DFT results

| crystal | symmetry | theory | result |
|---|---|---|---|
| Mg4Pt2GaAl | P-6m2 | DFT (r2SCAN) | unit cell volume 141.6 Å³; number of formula units Z 1; volume per atom 17.70 Å³ |
| ordered In0.5Al0.5N | R-3m | DFT (LDA) | unit cell volume (hexagonal axes) 123.5 Å³; number of atoms in the cell 12; volume per atom 10.29 Å³ |
| Cu3SiO4 | C2 | hybrid DFT (HSE06) | unit cell volume 178.7 Å³; number of atoms in the cell 16 |
| TiTaCo | Fmmm | MACE-MPA-0 (machine-learned potential) | unit cell volume (24 atoms) 364.5 Å³ |
| cubic CdS | F-43m | r2SCAN+rVV10 | unit cell volume 200.1 Å³; number of formula units Z 4; volume per atom 25.01 Å³ |
| InAl2P2Sb | Imm2 | PET-OMAD-S (machine-learned potential) | unit cell volume (Z = 2) 292.4 Å³ |
| CrMoPt6 | P-6m2 | MACE-MPA-0 (machine-learned potential) | unit cell volume 121.1 Å³; number of atoms in the cell 8 |
| AlGa2P3 | P3m1 | MACE-MPA-0 (machine-learned potential) | unit cell volume (Z = 1) 125.1 Å³ |